According to PBEsol, InLi$_2$BS$_4$ (I$\bar{4}$) has a unit cell volume of 297.3 Å³ and a number of atoms in the cell of 16. At the r2SCAN+D4 level, Li3MoCl6 (R3m) shows a unit cell volume (hexagonal axes, 60 atoms) of 1196 Å³ and a volume per atom of 19.93 Å³. At the LDA level, ThAg$_2$Rb$_2$O$_4$ (C2/m) shows a unit cell volume of 330.6 Å³, a number of formula units Z of 2 and a volume per atom of 18.37 Å³. At the PET-OMat-S (machine-learned potential) level, In$_3$AsSb$_2$ (Cmc2$_1$) shows a unit cell volume of 675.9 Å³ and a number of formula units Z of 4. According to HSE06, Li2FeTiO4 (Cm) has a unit cell volume of 146.7 Å³ and a number of formula units Z of 2. At the r2SCAN level, Ti4ZnInN2 (P-6m2) shows a unit cell volume of 109.2 Å³ and a number of atoms in the cell of 8. At the MACE-MPA-0 (machine-learned potential) level, Y2SiGe (Amm2) shows a unit cell volume of 179.3 Å³ and a number of atoms in the cell of 8. According to PET-MAD-S 1.6 (machine-learned potential), Nb$_5$Ta$_3$ (P4/mmm) has a unit cell volume of 145.8 Å³ and a number of formula units Z of 1. At the r2SCAN-L level, CaBaS$_2$ (R$\bar{3}$m) shows a unit cell volume (hexagonal axes) of 329.0 Å³ and a number of formula units Z of 3. At the PET-OMAD-S (machine-learned potential) level, Zn2SnSiAs4 (I-42m) shows a unit cell volume of 369.8 Å³ and a number of formula units Z of 2. According to BLYP, AuZn2 (I4/mmm) has a unit cell volume (6 atoms) of 97.81 Å³ and a volume per atom of 16.30 Å³. According to r2SCAN, TaSrSO$_7$ (P$\bar{1}$) has a unit cell volume of 1047 Å³ and a number of atoms in the cell of 80. According to r2SCAN0, GaY (Cmcm) has a unit cell volume of 191.6 Å³ and a number of atoms in the cell of 8. According to PBE, Fe$_{12}$As$_5$ (R32) has a unit cell volume (hexagonal axes) of 636.5 Å³ and a number of atoms in the cell of 51. At the rev-vdW-DF2 level, Ga$_2$PSe (P$\bar{3}$m1) shows a unit cell volume (Z = 2) of 183.8 Å³. At the r2SCAN+rVV10 level, Ca2Mg2AsSe2Cl (Imm2) shows a unit cell volume of 372.3 Å³, a number of formula units Z of 2 and a volume per atom of 23.27 Å³. At the rev-vdW-DF2 level, brucite (magnesium dihydroxide) shows a unit cell volume (Z = 1) of 40.65 Å³. At the r2SCAN+U level, CoLi$_2$O$_3$ (C2/m) shows a unit cell volume of 191.0 Å³, a number of formula units Z of 4 and a volume per atom of 7.960 Å³. According to r2SCAN+rVV10, Bi$_2$PtSr$_3$ (Pnma) has a unit cell volume (24 atoms) of 786.7 Å³ and a volume per atom of 32.78 Å³. According to r2SCAN0, α-lithium orthoborate has a unit cell volume of 236.0 Å³ and a number of formula units Z of 4. At the r2SCAN level, FeCaPC (P4/nmm) shows a unit cell volume (8 atoms) of 116.8 Å³ and a volume per atom of 14.60 Å³. At the PET-MAD-S 1.6 (machine-learned potential) level, MoWC2 (P3m1) shows a unit cell volume of 50.62 Å³, a number of formula units Z of 1 and a volume per atom of 12.65 Å³. According to SCAN+rVV10, HgO (R3m) has a unit cell volume (hexagonal axes) of 308.9 Å³, a number of formula units Z of 9 and a volume per atom of 17.16 Å³. At the optPBE-vdW level, NiCu$_3$PdSc (R3m) shows a unit cell volume (hexagonal axes, Z = 3) of 247.9 Å³.